Computed values

HSE06 predicts that Cu3GeTaNb2O11 [C2/c] (temperature: 300) has a Tr(κL)/3 of the isotope-pure crystal at 300 K from the phonon Boltzmann equation with HSE06 of 3.81 W m⁻¹ K⁻¹, a τ_4ph⁻¹/τ_tot⁻¹ for heat-carrying phonons at T = 300 K (HSE06, Boltzmann equation) of 16.8 % and a phonon MFP at 50% of cumulative κL at 300 K from the HSE06 Boltzmann transport equation of 28.4 nm.